Simulation summary

compound & symmetry & theory & remark & net magnetic moment μ [μB per atom] \\
\hline
SnNiBaSe2S2 & P4/nbm, No. 125 & r2SCAN & - & 0.0 \\
cubic antiperovskite CuNi3N & - & r2SCAN & - & 0.2 \\
OsCuBa2O6 & I4/mmm, No. 139 & r2SCAN & the magnetic order is undecided & 0.3 \\
NaOsO3 & Pnma & r2SCAN & - & 0.0 \\
TiHg10Ge4Te20 & I-4, No. 82 & r²SCAN+rVV10 & - & 0.0 \\
RhOs2CeB2 & Cmmm, No. 65 & r2SCAN & the magnetic order is undecided & 0.1 \\
Al8Co2KSi & Cmmm, No. 65 & r2SCAN & - & 0.0 \\
Zn3Ag3Sc4 & P4/mmm, No. 123 & r2SCAN & - & 0.0 \\
MgCo4P8O28 & P1, No. 1 & r²SCAN+U & - & 0.0 \\
IrFeBa2O6 & P-3m1, No. 164 & r²SCAN+U & - & 0.1 \\
BONH2 & P21/m & HSE06+D3 & - & 0.0 \\
Tm2O2Se & P-3m1, No. 164 & r2SCAN & - & 0.8 \\
Bi4Si5CO18 & Pm & HSE06 & - & 0.0 \\
ZnPtSrBa & R3m, No. 160 & r2SCAN & - & 0.0 \\
AuPd7Ge & Imm2, No. 44 & PBEsol & - & 0.0 \\
Zn2SiAs5 & I-42m, No. 121 & r2SCAN & - & 0.0 \\
NiCo5 & Cmmm, No. 65 & HSEsol & - & 1.7 \\
Ba3Nb2Mo2O12 & I-42d & PBEsol & - & 0.0 \\
Ru3TiBa4O12 & R-3m, No. 166 & r2SCAN & - & 0.0 \\
stannite-type SnCoCu2S4 & - & rVV10 & in its own antiferromagnetic order & 0.0 \\
Ir2Nb2GeSi & P2_1/c, No. 14 & r2SCAN & - & 0.0 \\
Cd2MnPaO6 & P-1 & r²SCAN+U & - & 0.0 \\
GaScYGe & Amm2, No. 38 & r2SCAN & - & 0.0 \\
V2MnSrK2O8 & P-3m1, No. 164 & HSE06 & - & 0.4 \\